Calculated properties

Sr2YAg5S6 in C2/m, La replacing Sr by HSE06 (remark: further charges may be stable) → transition level above valence band (+1/0) 2.26 eV, transition level below conduction band (+1/0) 0.03 eV
Sc4Co3Pd in P4/mmm by r2SCAN → log moment slope with log volume 1.69, hydrostatic bulk modulus 104 GPa